DFT results

Crystal, Space group, Theory, Result
NaSiON, "Pca2₁, #29", DFT (r2SCAN), DOS effective mass md* of the conduction band 0.46 m₀; conduction band effective density of states Nc at 300 K 7.9e+18 per cm³; energy distance from the lowest conduction band to the next 2.31 eV; hole effective mass 3.6 m₀; density-of-states mass md* for holes 3.3 m₀; effective density of states at the valence band edge at 300 K 1.5e+20 per cm³
RbSi₂BO₆, "P2₁2₁2₁, #19", DFT (r2SCAN), DOS effective mass md* of the conduction band 0.51 m₀; conduction band effective density of states Nc at 300 K 9.1e+18 per cm³; energy distance from the lowest conduction band to the next 1.19 eV; hole effective mass 28 m₀; density-of-states mass md* for holes 16 m₀; effective density of states at the valence band edge at 300 K 1.5e+21 per cm³
RaPbZrTiO₆, "P4mm, #99", DFT (r2SCAN), DOS effective mass md* of the conduction band 2.0 m₀; conduction band effective density of states Nc at 300 K 7.1e+19 per cm³; energy distance from the lowest conduction band to the next 1.20 eV; hole effective mass 1.8 m₀; density-of-states mass md* for holes 3.2 m₀; effective density of states at the valence band edge at 300 K 1.5e+20 per cm³
magnetoplumbite-type PbGa₁₂O₁₉, -, DFT (r2SCAN), DOS effective mass md* of the conduction band 0.40 m₀; conduction band effective density of states Nc at 300 K 6.3e+18 per cm³; energy distance from the lowest conduction band to the next 0.02 eV; hole effective mass 4.4 m₀; density-of-states mass md* for holes 5.6 m₀; effective density of states at the valence band edge at 300 K 3.3e+20 per cm³
Co2CrS4, Imma, DFT (r2SCAN), DOS effective mass md* of the conduction band 2.0 m₀; conduction band effective density of states Nc at 300 K 6.9e+19 per cm³; gap to the next-higher conduction band in the same spin channel 0.00 eV; hole effective mass 0.64 m₀; density-of-states mass md* for holes 1.4 m₀; effective density of states at the valence band edge at 300 K 4.1e+19 per cm³
C₁₂H₁₀Br₄Hg₂N₄, "P1̄, #2", r2SCAN+rVV10, DOS effective mass md* of the conduction band 4.6 m₀; conduction band effective density of states Nc at 300 K 2.4e+20 per cm³; energy distance from the lowest conduction band to the next 0.90 eV; hole effective mass 4.0 m₀; density-of-states mass md* for holes 5.6 m₀; effective density of states at the valence band edge at 300 K 3.4e+20 per cm³
C11H9Cl2NO5, P-1, r2SCAN+rVV10, DOS effective mass md* of the conduction band 11 m₀; conduction band effective density of states Nc at 300 K 9.5e+20 per cm³; energy distance from the lowest conduction band to the next 0.23 eV; hole effective mass 17 m₀; density-of-states mass md* for holes 11 m₀; effective density of states at the valence band edge at 300 K 9.8e+20 per cm³
Na₂PbPa₂O₇, "Imm2, #44", DFT (r2SCAN), DOS effective mass md* of the conduction band 15 m₀; conduction band effective density of states Nc at 300 K 1.4e+21 per cm³; energy distance from the lowest conduction band to the next 0.00 eV; hole effective mass 1.4 m₀; density-of-states mass md* for holes 4.1 m₀; effective density of states at the valence band edge at 300 K 2.1e+20 per cm³
K₂Eu(CO₃)₂, "R3̄m, #166", DFT (r2SCAN), DOS effective mass md* of the conduction band 0.45 m₀; conduction band effective density of states Nc at 300 K 7.5e+18 per cm³; gap to the next-higher conduction band in the same spin channel 1.12 eV; separation between the spin-up and spin-down conduction band minima 0.28 eV; density-of-states mass md* for holes 30 m₀; effective density of states at the valence band edge at 300 K 4.1e+21 per cm³
BaSrH₂Se, "Cmcm, #63", DFT (r2SCAN), DOS effective mass md* of the conduction band 0.53 m₀; conduction band effective density of states Nc at 300 K 9.8e+18 per cm³; energy distance from the lowest conduction band to the next 0.63 eV; hole effective mass 0.73 m₀; density-of-states mass md* for holes 1.4 m₀; effective density of states at the valence band edge at 300 K 4e+19 per cm³
C₁₀H₁₂N₂O₄S, "P1̄, #2", r2SCAN+rVV10, DOS effective mass md* of the conduction band 3.0 m₀; conduction band effective density of states Nc at 300 K 1.3e+20 per cm³; energy distance from the lowest conduction band to the next 0.17 eV; hole effective mass 8.8 m₀; density-of-states mass md* for holes 9.0 m₀; effective density of states at the valence band edge at 300 K 6.8e+20 per cm³
AgMg₂Nb₂O₈, "P1̄, #2", DFT (r2SCAN), DOS effective mass md* of the conduction band 14 m₀; conduction band effective density of states Nc at 300 K 1.3e+21 per cm³; gap to the next-higher conduction band in the same spin channel 0.04 eV; hole effective mass 6.9 m₀; density-of-states mass md* for holes 7.4 m₀; effective density of states at the valence band edge at 300 K 5e+20 per cm³
Ca2SeCl2, R-3m, r2SCAN+rVV10, DOS effective mass md* of the conduction band 2.1 m₀; conduction band effective density of states Nc at 300 K 7.6e+19 per cm³; energy distance from the lowest conduction band to the next 1.32 eV; hole effective mass 1.5 m₀; density-of-states mass md* for holes 3.8 m₀; effective density of states at the valence band edge at 300 K 1.8e+20 per cm³
C₁₅H₁₄N₂O₂S, "P1̄, #2", r2SCAN+rVV10, DOS effective mass md* of the conduction band 6.9 m₀; conduction band effective density of states Nc at 300 K 4.6e+20 per cm³; energy distance from the lowest conduction band to the next 0.10 eV; hole effective mass 12 m₀; density-of-states mass md* for holes 7.4 m₀; effective density of states at the valence band edge at 300 K 5.1e+20 per cm³
MgAlF₅, "P2₁2₁2₁, #19", DFT (r2SCAN), DOS effective mass md* of the conduction band 0.54 m₀; conduction band effective density of states Nc at 300 K 1e+19 per cm³; energy distance from the lowest conduction band to the next 0.92 eV; hole effective mass 16 m₀; density-of-states mass md* for holes 14 m₀; effective density of states at the valence band edge at 300 K 1.3e+21 per cm³
BaCa(SO₄)₂, "P3̄m1, #164", DFT (r2SCAN), DOS effective mass md* of the conduction band 0.68 m₀; conduction band effective density of states Nc at 300 K 1.4e+19 per cm³; energy distance from the lowest conduction band to the next 0.85 eV; hole effective mass 2.9 m₀; density-of-states mass md* for holes 4.8 m₀; effective density of states at the valence band edge at 300 K 2.6e+20 per cm³
CaSn₃Se₄, "Pm, #6", r2SCAN+rVV10, DOS effective mass md* of the conduction band 0.33 m₀; conduction band effective density of states Nc at 300 K 4.7e+18 per cm³; energy distance from the lowest conduction band to the next 0.41 eV; hole effective mass 0.18 m₀; density-of-states mass md* for holes 0.30 m₀; effective density of states at the valence band edge at 300 K 4.1e+18 per cm³
Fe₂V₂O₇, "C2/m, #12", r2SCAN+U, DOS effective mass md* of the conduction band 6.8 m₀; conduction band effective density of states Nc at 300 K 4.4e+20 per cm³; gap to the next-higher conduction band in the same spin channel 0.01 eV; hole effective mass 7.6 m₀; density-of-states mass md* for holes 7.5 m₀; effective density of states at the valence band edge at 300 K 5.2e+20 per cm³
Gd₃UO₇, "P1̄, #2", r2SCAN+U, DOS effective mass md* of the conduction band 11 m₀; conduction band effective density of states Nc at 300 K 8.5e+20 per cm³; gap to the next-higher conduction band in the same spin channel 0.00 eV; separation between the spin-up and spin-down conduction band minima 0.14 eV; density-of-states mass md* for holes 15 m₀; effective density of states at the valence band edge at 300 K 1.4e+21 per cm³
TlPO₃ (thallium(I) metaphosphate), "P4̄2₁c, #114", DFT (r2SCAN), DOS effective mass md* of the conduction band 1.6 m₀; conduction band effective density of states Nc at 300 K 5e+19 per cm³; energy distance from the lowest conduction band to the next 0.12 eV; hole effective mass 1.6 m₀; density-of-states mass md* for holes 1.6 m₀; effective density of states at the valence band edge at 300 K 5.1e+19 per cm³
Ra₃PbSe₄, "Cmmm, #65", r2SCAN+rVV10, DOS effective mass md* of the conduction band 0.74 m₀; conduction band effective density of states Nc at 300 K 1.6e+19 per cm³; energy distance from the lowest conduction band to the next 0.69 eV; hole effective mass 1.3 m₀; density-of-states mass md* for holes 3.8 m₀; effective density of states at the valence band edge at 300 K 1.8e+20 per cm³
anticotunnite dilithium oxide, -, DFT (r2SCAN), DOS effective mass md* of the conduction band 0.81 m₀; conduction band effective density of states Nc at 300 K 1.8e+19 per cm³; energy distance from the lowest conduction band to the next 1.19 eV; hole effective mass 2.1 m₀; density-of-states mass md* for holes 3.3 m₀; effective density of states at the valence band edge at 300 K 1.5e+20 per cm³
Na₂FeIO₆, "P2₁/c, #14", DFT (r2SCAN), DOS effective mass md* of the conduction band 0.98 m₀; conduction band effective density of states Nc at 300 K 2.4e+19 per cm³; gap to the next-higher conduction band in the same spin channel 0.47 eV; hole effective mass 1.4 m₀; density-of-states mass md* for holes 2.9 m₀; effective density of states at the valence band edge at 300 K 1.2e+20 per cm³
La₂Si₃O₉, "C2/m, #12", DFT (r2SCAN), DOS effective mass md* of the conduction band 8.3 m₀; conduction band effective density of states Nc at 300 K 6e+20 per cm³; energy distance from the lowest conduction band to the next 0.05 eV; hole effective mass 4.4 m₀; density-of-states mass md* for holes 6.6 m₀; effective density of states at the valence band edge at 300 K 4.3e+20 per cm³
CsK₂Ag₃Bi₂, "R3̄m, #166", r2SCAN+rVV10, DOS effective mass md* of the conduction band 0.28 m₀; conduction band effective density of states Nc at 300 K 3.8e+18 per cm³; energy distance from the lowest conduction band to the next 0.85 eV; hole effective mass 0.58 m₀; density-of-states mass md* for holes 4.2 m₀; effective density of states at the valence band edge at 300 K 2.2e+20 per cm³
C₅H₁₀N₇NaO₂, "P1̄, #2", r2SCAN+rVV10, DOS effective mass md* of the conduction band 12 m₀; conduction band effective density of states Nc at 300 K 9.9e+20 per cm³; energy distance from the lowest conduction band to the next 0.03 eV; hole effective mass 6.4 m₀; density-of-states mass md* for holes 7.1 m₀; effective density of states at the valence band edge at 300 K 4.8e+20 per cm³
Pb₅S₂I₆, "C2/m, #12", r2SCAN+rVV10, DOS effective mass md* of the conduction band 0.94 m₀; conduction band effective density of states Nc at 300 K 2.3e+19 per cm³; energy distance from the lowest conduction band to the next 0.57 eV; hole effective mass 1.1 m₀; density-of-states mass md* for holes 1.3 m₀; effective density of states at the valence band edge at 300 K 3.6e+19 per cm³
Rb₂Li₂SrF₇, "C2/m, #12", DFT (r2SCAN), DOS effective mass md* of the conduction band 14 m₀; conduction band effective density of states Nc at 300 K 1.4e+21 per cm³; hole effective mass 5.4 m₀; density-of-states mass md* for holes 10 m₀; effective density of states at the valence band edge at 300 K 8.5e+20 per cm³; energy separation to the next valence band of the same spin 0.00 eV
Tl₃BiCl₆, "P4₂/m, #84", r2SCAN+rVV10, DOS effective mass md* of the conduction band 0.56 m₀; conduction band effective density of states Nc at 300 K 1e+19 per cm³; energy distance from the lowest conduction band to the next 0.37 eV; hole effective mass 0.99 m₀; density-of-states mass md* for holes 1.6 m₀; effective density of states at the valence band edge at 300 K 5.1e+19 per cm³
La₂Cl₅, "P2₁/m, #11", r2SCAN+rVV10, DOS effective mass md* of the conduction band 5.2 m₀; conduction band effective density of states Nc at 300 K 2.9e+20 per cm³; gap to the next-higher conduction band in the same spin channel 0.02 eV; hole effective mass 22 m₀; density-of-states mass md* for holes 13 m₀; effective density of states at the valence band edge at 300 K 1.1e+21 per cm³
Nb2Ir2GaSb, I-42d, DFT (r2SCAN), DOS effective mass md* of the conduction band 0.40 m₀; conduction band effective density of states Nc at 300 K 6.3e+18 per cm³; energy distance from the lowest conduction band to the next 0.00 eV; hole effective mass 0.49 m₀; density-of-states mass md* for holes 0.81 m₀; effective density of states at the valence band edge at 300 K 1.8e+19 per cm³
FrRbCu₂Te₂, "Cm, #8", r2SCAN+rVV10, DOS effective mass md* of the conduction band 0.26 m₀; conduction band effective density of states Nc at 300 K 3.4e+18 per cm³; energy distance from the lowest conduction band to the next 0.33 eV; hole effective mass 0.49 m₀; density-of-states mass md* for holes 2.1 m₀; effective density of states at the valence band edge at 300 K 7.6e+19 per cm³